Calculated properties

CoNiGe in P3m1 was studied in DFT (PBE), where its unit-cell volume (Z = 2) equals 70.54 Å³ and its volume per atom equals 11.76 Å³. Within DFT (r2SCAN), SrZnTe2 in P212121 is found to have a unit cell volume (Z = 4) of 586.6 Å³ and a volume per atom of 36.66 Å³. Ga$_5$P$_3$Sb$_2$ in R3m was studied in DFT (PBEsol), where its unit-cell volume (hexagonal axes) equals 699.8 Å³ and its number of formula units Z equals 3. Within PET-OMat-S (machine-learned potential), Zn$_3$Au$_4$Sn in Im$\bar{3}$m is found to have a cell volume V of 284.9 Å³ and a number of atoms in the cell of 16.